- calcium magnesium pyrophosphate (No. 2): r²SCAN volume of the conventional unit cell 252.3 Å³, number of formula units Z 2
- Ge3N4 (I-43d): optB88-vdW unit cell volume (28 atoms) 329.8 Å³
- Li2CdI4 (No. 121): r²SCAN+rVV10 unit-cell volume 500.1 Å³, number of formula units Z 2
- Na2PrHoSe4 (No. 10): r²SCAN+rVV10 unit cell volume (8 atoms) 208.6 Å³, volume per atom 26.07 Å³
- CuCdAlS3 (No. 8): SOGGA cell volume 238.6 Å³, number of atoms in the cell 12
- CaNb2S6 (No. 2): r²SCAN unit cell volume 839.5 Å³, number of atoms in the cell 36, volume per atom 23.32 Å³
- TaV2Mn (No. 71): PBEsol volume of the unit cell (8 atoms) 107.4 Å³
- Na8SeS3 (No. 221): PET-MAD-S 1.6+D3(BJ) (machine-learned potential) volume of the conventional unit cell (12 atoms) 275.9 Å³
- Pt3Ag7 (No. 38): r²SCAN unit-cell volume (Z = 2) 331.0 Å³
- MgHfF6 (No. 225): r²SCAN conventional cell volume 503.0 Å³, number of formula units Z 4
- trigonal Te (P3221): LDA conventional cell volume (3 atoms) 95.20 Å³, volume per atom 31.73 Å³
- SrAg4Zn (P-6m2): PBEsol conventional cell volume 122.4 Å³, number of formula units Z 1, volume per atom 20.40 Å³
- In32O47Se (No. 5): r²SCANh volume of the conventional unit cell (160 atoms) 2054 Å³, volume per atom 12.84 Å³
- Zn8Ga6Al (No. 148): r²SCAN cell volume (hexagonal axes, Z = 3) 756.9 Å³
- CoPt5P (No. 123): r²SCAN unit cell volume 104.9 Å³, number of atoms in the cell 7, volume per atom 14.98 Å³
- Na2HgMnCl6 (R3): PET-OMat-S (machine-learned potential) volume of the unit cell (hexagonal axes) 743.5 Å³, number of formula units Z 3
- Sc2MgH2 (I4/mmm): r²SCAN cell volume V (Z = 2) 146.1 Å³
- Sn3O (No. 149): MACE-MPA-0 (machine-learned potential) volume of the conventional unit cell 576.4 Å³, number of atoms in the cell 24
- ZnSiCl6 (No. 148): MACE-MPA-0 (machine-learned potential) unit cell volume (hexagonal axes) 527.8 Å³, number of atoms in the cell 24
- barium manganese fluoride (No. 140): r²SCAN+U conventional cell volume (Z = 4) 404.9 Å³
- Ge4SSe2Te (No. 6): rev-vdW-DF2 unit cell volume 194.1 Å³, number of formula units Z 1
- MoVSe2Te2 (No. 156): rVV10 conventional cell volume (Z = 1) 142.9 Å³
- TiNbCN (No. 119): SCAN volume of the unit cell 167.9 Å³, number of formula units Z 4
- LiRu2B2 (P4/mbm): r²SCAN unit cell volume 95.70 Å³, number of atoms in the cell 10, volume per atom 9.570 Å³
- ScZrNiIr (No. 216): r²SCAN volume of the unit cell (16 atoms) 267.7 Å³
- Cu2HgSnTe4 (I-42m): r²SCAN unit cell volume 484.0 Å³, number of formula units Z 2, volume per atom 30.25 Å³
- NiAs-type PtSb (P63/mmc): r²SCAN unit cell volume 83.53 Å³, number of atoms in the cell 4, volume per atom 20.88 Å³
- YAuGe (No. 186): r²SCAN cell volume V 125.6 Å³, number of atoms in the cell 6, volume per atom 20.93 Å³
- Ta2Ga3Ag3 (P-4m2): MACE-MPA-0 (machine-learned potential) conventional cell volume (Z = 1) 135.2 Å³
- Rh3CuH2 (No. 166): r²SCAN conventional cell volume (hexagonal axes) 175.0 Å³, number of atoms in the cell 18
- Ge2Bi2S2Te3 (No. 8): PET-OMat-S (machine-learned potential) unit cell volume 582.2 Å³, number of atoms in the cell 18
- TaW7 (C2/m): PET-MAD-S 1.6 (machine-learned potential) cell volume V (16 atoms) 258.6 Å³, volume per atom 16.16 Å³